DFT results

DFT (PBEsol) gives strontium arsenide (Sr₃As₂) [R-3c, No. 167] a mass density of 3.784 g/cm3, a mean nearest-neighbour distance of 3.053 Å, a cell parameter a of 7.825 Å, a unit-cell parameter c of 20.49 Å and a shortest interatomic distance involving Sr of 3.053 Å.
r2SCAN meta-GGA predicts that InGa5Bi6 [P3m1] (-1% biaxial strain in the (0001) plane) has a volume of 32.7 A^3/atom.
DFT (PBEsol) gives In3AlN2As2 [R3m] a min. optical phonon freq. at Γ (imag. as negative) of 39.26 cm^-1.
r2SCAN meta-GGA gives Ba₃PtO₆ [C2/m, No. 12] a Ba-5d N(E_F) per eV per Ba atom of 0.097, a Pt-5d N(E_F) per eV per Pt atom of 1.49 and an O-2p N(E_F) per eV per O atom of 0.39.